First-principles data

In2SnGeAs2 (P1) by MACE-MPA-0 (machine-learned potential) → lowest zone-center optical phonon frequency (negative if imaginary) 32.82 cm-1
Zn2STe (R3m) by GGA-PBEsol → lowest zone-center optical phonon frequency (negative if imaginary) 34.25 cm-1
InSiS3 (P-31m, #162) by PET-MAD-S 1.6+D3(BJ) (machine-learned potential) → lowest zone-center optical phonon frequency (negative if imaginary) 59.55 cm-1
BaBiAsO6 (P312, #149) by MACE-MPA-0 (machine-learned potential) → lowest zone-center optical phonon frequency (negative if imaginary) 77.67 cm-1
ScAlPAs (Cc, #9) by GGA-PBEsol → lowest zone-center optical phonon frequency (negative if imaginary) 84.50 cm-1, ε∞ (isotropic average) 9.772, static refractive index n(0) averaged over directions 3.126
ScTiCo4 (F-43m) by r2SCAN meta-GGA → lowest zone-center optical phonon frequency (negative if imaginary) 114.3 cm-1
Ru6Ge2Si (P-6) by MACE-MPA-0 (machine-learned potential) → lowest zone-center optical phonon frequency (negative if imaginary) 66.49 cm-1
Sr3MgZr4O12 (P-42m, #111) by rigid-ion Morse (force field) → lowest zone-center optical phonon frequency (negative if imaginary) -139.1 cm-1
CoRuAg (I4mm, #107) by PET-OMat-S (machine-learned potential) → lowest zone-center optical phonon frequency (negative if imaginary) 101.5 cm-1
Ba2SiSe5 (Cm, #8) by r2SCAN meta-GGA → lowest zone-center optical phonon frequency (negative if imaginary) 33.20 cm-1, ε∞ (isotropic average) 5.458, static refractive index n(0) averaged over directions 2.336
CdZn2Te3 (P3m1) by r2SCAN meta-GGA → lowest zone-center optical phonon frequency (negative if imaginary) 31.46 cm-1
In4AlN4As (Imm2) by GGA-PBEsol → lowest zone-center optical phonon frequency (negative if imaginary) 54.59 cm-1